DFT results

Within r2SCAN meta-GGA, As2NaPd5 (space group Immm) is found to have an electronic DOS at the Fermi energy of 0.43 per eV per atom.
Ag6Pt (space group R-3m) was studied in r2SCAN meta-GGA, where its electronic DOS at the Fermi energy equals 0.25 per eV per atom.
CaCu2La (space group Fm-3m) was studied in r2SCAN meta-GGA, where its electronic DOS at the Fermi energy equals 0.71 per eV per atom.
Within r2SCAN meta-GGA, LaMn2Al2C (space group P4/mmm) is found to have an electronic DOS at the Fermi energy of 0.38 per eV per atom.
CrLaP2Ru (space group I-4m2) was studied in r2SCAN meta-GGA, where its electronic DOS at the Fermi energy equals 0.35 per eV per atom.
Within r2SCAN meta-GGA, Mn2Pd3Pt2 (space group C2/m) is found to have an electronic DOS at the Fermi energy of 0.81 per eV per atom.
Ag4Mg8Sr (space group I4/mmm) was studied in r2SCAN meta-GGA, where its electronic DOS at the Fermi energy equals 0.48 per eV per atom.
Within r2SCAN meta-GGA, HfP2Ti (space group P-6m2) is found to have an electronic DOS at the Fermi energy of 0.34 per eV per atom.
Within r2SCAN meta-GGA, As2CoMn2Rh (space group Pm) is found to have an electronic DOS at the Fermi energy of 0.46 per eV per atom.
Within r2SCAN meta-GGA, MnW8 (space group I4/mmm) is found to have an electronic DOS at the Fermi energy of 0.51 per eV per atom.
Ge2HoIr (space group Immm) was studied in r2SCAN meta-GGA, where its electronic DOS at the Fermi energy equals 0.28 per eV per atom.
Within r2SCAN meta-GGA, AuInSn (space group F-43m) is found to have an electronic DOS at the Fermi energy of 0.31 per eV per atom.
Mn5Sb4 (space group I4/m) was studied in r2SCAN meta-GGA, where its electronic DOS at the Fermi energy equals 0.31 per eV per atom.
Within r2SCAN meta-GGA, Ni15ZnSi4 (space group P4/mmm) is found to have an electronic DOS at the Fermi energy of 0.54 per eV per atom.
CaRuIrP2 (space group P3221) was studied in r2SCAN meta-GGA, where its electronic DOS at the Fermi energy equals 0.32 per eV per atom.
Within r2SCAN meta-GGA, MgSnSr2 (space group Fm-3m) is found to have an electronic DOS at the Fermi energy of 0.28 per eV per atom.
Within r2SCAN meta-GGA, AgCuLa6 (space group I4/mmm) is found to have an electronic DOS at the Fermi energy of 0.95 per eV per atom.
AgInY6 (space group I4/mmm) was studied in r2SCAN meta-GGA, where its electronic DOS at the Fermi energy equals 0.53 per eV per atom.
Within r2SCAN meta-GGA, Cu4GaIn (space group F-43m) is found to have an electronic DOS at the Fermi energy of 0.23 per eV per atom.
Mg3Rh4Zr (space group R-3m) was studied in r2SCAN meta-GGA, where its electronic DOS at the Fermi energy equals 0.40 per eV per atom.
GaRh5Zn6 (space group Immm) was studied in r2SCAN meta-GGA, where its electronic DOS at the Fermi energy equals 0.23 per eV per atom.
La4Mg3Y (space group P4/mmm) was studied in r2SCAN meta-GGA, where its electronic DOS at the Fermi energy equals 0.80 per eV per atom.
CoMnNiSe3 (space group P2_1/m) was studied in r²SCAN+rVV10, where its electronic DOS at the Fermi energy equals 0.37 per eV per atom.
Within r2SCAN meta-GGA, AlCu2Zn3 (space group Fddd) is found to have an electronic DOS at the Fermi energy of 0.29 per eV per atom.